Calculated properties

AsBeNa (P4/nmm, no. 129) by r2SCAN -> unit cell volume (6 atoms) 103.1 Å³, volume per atom 17.18 Å³
AlAsIn<sub>2</sub>P<sub>2</sub> (P1, no. 1) by r2SCAN+rVV10 -> unit cell volume 439.2 Å³, number of atoms in the cell 18, volume per atom 24.40 Å³
Si2GeC (P-4m2) by SCAN -> unit cell volume 60.45 Å³, number of atoms in the cell 4
Ga<sub>2</sub>Mo<sub>3</sub>O<sub>12</sub> (R-3, no. 148) by r2SCAN -> unit cell volume (hexagonal axes, 102 atoms) 1666 Å³
GeTa<sub>2</sub> (I4/mcm, no. 140) by MACE-MPA-0 (machine-learned potential) -> unit cell volume (12 atoms) 202.3 Å³
AuSbSr<sub>2</sub> (Fm-3m, no. 225) by r2SCAN+rVV10 -> unit cell volume 480.8 Å³, number of formula units Z 4, volume per atom 30.05 Å³
Ag5Au3 (I-4m2) by r2SCAN -> unit cell volume 277.9 Å³, number of formula units Z 2
GaLaPd (Imm2, no. 44) by r2SCAN+SOC -> unit cell volume (12 atoms) 263.6 Å³, volume per atom 21.97 Å³
Ca<sub>2</sub>SSe<sub>2</sub>Sr (Immm, no. 71) by PBEsol -> unit cell volume (12 atoms) 308.5 Å³
FeCo2Al4 (I4/mmm) by r2SCAN (remark: doubtful) -> unit cell volume (14 atoms) 182.0 Å³
Ga<sub>2</sub>HfN<sub>4</sub>Zn (Pmn2<sub>1</sub>, no. 31) by HSE06 -> unit cell volume 198.7 Å³, number of formula units Z 2, volume per atom 12.42 Å³
Co<sub>2</sub>IrTi<sub>3</sub> (P-3m1, no. 164) by MACE-MPA-0 (machine-learned potential) -> unit cell volume 167.9 Å³, number of atoms in the cell 12